Simulation summary

Compound, Space group, Case, Method, Remark, Result
NdBi2O4Br, P4/mmm, Br vacancy, hybrid DFT (HSE06), 4f levels left out, transition level above valence band (+1/0) 2.14 eV; transition level below conduction band (+1/0) 0.00 eV
GaMg₂N₄Sb, Pmn2₁, point defect Si_Ga, DD-RSH-CAM, -, transition level above valence band (+1/0) 3.19 eV; transition level below conduction band (+1/0) 0.03 eV
Ba2LaAg5S6, C2/m, "N on S's site, site 4i at 0.13 0 0.45", DD-RSH-CAM, -, transition level above valence band (+1/-1) 0.85 eV; transition level below conduction band (+1/-1) 1.81 eV
AlCl₆I, P2₁, "point defect V_Cl, site 2a at 0.2 0.04 0.32", r2SCAN+rVV10 with HSE06 band edges, -, transition level above valence band (+1/0) 1.25 eV; transition level below conduction band (+1/0) 2.17 eV; transition level above valence band (0/-1) 1.26 eV; transition level below conduction band (0/-1) 2.17 eV
Hg3CdS4, I-42m, Cd vacancy, r2SCAN+rVV10 with HSE06 band edges, further charges may be stable, transition level above valence band (+4/+2) 0.27 eV; transition level below conduction band (+4/+2) 0.55 eV; transition level above valence band (+2/0) 0.53 eV; transition level below conduction band (+2/0) 0.29 eV; transition level above valence band (0/-2) 0.64 eV; transition level below conduction band (0/-2) 0.18 eV
monoclinic HfO2, P21/c, S on O's site next to interstitial O, hybrid DFT (HSE06), S_O–O_i(+4) has rearranged away from the named sites; S_O–O_i(+2) has rearranged away from the named sites, transition level above valence band (+4/+2) 1.39 eV; transition level below conduction band (+4/+2) 4.30 eV
Al₃N₄Y, Cm, point defect V_Y, r2SCAN with HSE06 band edges, further charges may be stable, transition level above valence band (-2/-3) 3.04 eV; transition level below conduction band (-2/-3) 0.67 eV
Ba₃S₇Sb₂, C2/c, "point defect V_Ba, site 8f at 0.13 0.26 0.44", hybrid DFT (HSE06), further charges may be stable, transition level above valence band (+4/+2) 0.06 eV; transition level below conduction band (+4/+2) 2.73 eV; transition level above valence band (+2/0) 0.70 eV; transition level below conduction band (+2/0) 2.09 eV; transition level above valence band (0/-2) 1.27 eV; transition level below conduction band (0/-2) 1.51 eV
CdSe₂Zn, Pmn2₁, point defect Cdᵢ, hybrid DFT (HSE06), further charges may be stable, transition level above valence band (+2/+1) 1.47 eV; transition level below conduction band (+2/+1) 0.38 eV; transition level above valence band (+1/0) 1.74 eV; transition level below conduction band (+1/0) 0.11 eV
magnesite (CMgO₃), -, point defect Hᵢ, r2SCAN with HSE06 band edges, -, transition level above valence band (+1/-1) 3.90 eV; transition level below conduction band (+1/-1) 3.26 eV
AgCuGeHgS₄, I-4, point defect F_S, DD-RSH-CAM, -, transition level above valence band (+1/0) 1.34 eV; transition level below conduction band (+1/0) 0.00 eV
Na4AgF5, Immm, "Na vacancy, site 4i at 0 0 0.4", r2SCAN with HSE06 band edges, "further charges may be stable; Its formation energy is below zero at every Fermi level, so either the crystal takes up this defect in bulk, or a competing phase that would limit it isn't listed", transition level above valence band (0/-1) 1.82 eV; transition level below conduction band (0/-1) 1.85 eV